Computed values

Task: estimate the LDA result for Sr7Bi3O2 (space group I4/mmm).
Answer: unit cell volume (24 atoms) 679.5 Å³

Task: estimate the r2SCAN result for dihafnium sulfide (space group P63/mmc).
Answer: conventional cell volume 116.1 Å³ and number of atoms in the cell 6

Task: estimate the r2SCAN+rVV10 result for indium bismuth telluride (In2BiTe) (space group P-3m1).
Answer: unit-cell volume (Z = 2) 297.4 Å³

Q: What does HSE06 give for Ba3P2O8 (space group R-3m)?
A: The conventional cell volume (hexagonal axes) is 575.1 Å³ and the number of atoms in the cell is 39.

Q: What does r2SCAN give for copper gallium aluminum telluride (Cu2GaAlTe4) (space group I-4)?
A: The unit cell volume is 437.9 Å³ and the number of atoms in the cell is 16.

Task: estimate the HSE06 result for AlAgGeSe2S2 (space group C2).
Answer: unit cell volume 335.7 Å³ and number of atoms in the cell 14

Task: estimate the WC result for orthorhombic zinc tin nitride (space group Pna21).
Answer: volume of the unit cell (16 atoms) 218.3 Å³ and volume per atom 13.64 Å³

Task: estimate the MACE-MPA-0 (machine-learned potential) result for Mg3PAs (space group Cmme).
Answer: volume of the unit cell 458.0 Å³ and number of formula units Z 4

Task: estimate the r2SCAN+U result for barium strontium nickel oxide (BaSr23Ni24O72) (space group Cm).
Answer: volume of the conventional unit cell (Z = 2) 2904 Å³

Task: estimate the r2SCAN result for InGaO3 (space group Cm).
Answer: volume of the unit cell (20 atoms) 238.7 Å³

Task: estimate the r2SCAN result for zirconium niobium boride (Zr2NbB6) (space group P6/mmm).
Answer: conventional cell volume (Z = 1) 89.19 Å³

Q: What does PET-OMAD-S (machine-learned potential) give for half-Heusler SnAuSc?
A: The unit-cell volume is 264.0 Å³ and the number of formula units Z is 4.